Simulation summary

Within r²SCAN+U, a Cu2Fe2Ge4O13(001) slab [P2_1/m, No. 11] (outermost layer 2 O, subsurface Ge, from the bulk band edges) is found to have a CBM depth below vacuum of 6.3 eV.
Within DFT-r2SCAN, La3CrN5 [I4/mcm, No. 140] is found to have a B of 140 GPa.